rhombohedral Hf2CS (R-3m, no. 166)
functional: r2SCAN+SOC
cell volume (hexagonal axes): 180.3 Å³
number of formula units Z: 3
volume per atom: 15.03 Å³